compound  symmetry  theory  result
cubic Hf₆TaSn  Pm3̄, #200  DFT-r2SCAN  states at the Fermi level per eV per atom of its element (Hf 5d) 1.22; states at the Fermi level per eV per atom of its element (Ta 5d) 0.77; states at the Fermi level per eV per atom of its element (Sn 5s) 0.026; states at the Fermi level per eV per atom of its element (Sn 5p) 0.22
monoclinic V₅S₈  C2/m, #12  r2SCAN shifted to the HSE06 gap  refractive index at 589 nm (nearly perpendicular to the bc plane) 3.11; refractive index at 589 nm (at 25° from c) 4.02; refractive index at 589 nm (at 24° from b) 3.87